First-principles data

Ti₃La₂O₉ (P1̄) by r2SCAN -> elastic constant (C45) -7.9 GPa, elastic constant (C46) 2.8 GPa, elastic constant (C56) 6.7 GPa
Al₉Ru₂ (P2₁/c) by r2SCAN -> elastic constant (C46) -4.9 GPa
MgNiPdF6 (P42nm) by r²SCAN+U -> elastic constant (C11) 127 GPa, elastic constant (C12) 107 GPa, elastic constant (C13) 82.5 GPa, elastic constant (C33) 193 GPa, elastic constant (C44) 32.9 GPa, elastic constant (C66) 93.1 GPa
CrMn₄Te₈ (C2/m) by r²SCAN+rVV10 -> elastic constant (C46) -5.4 GPa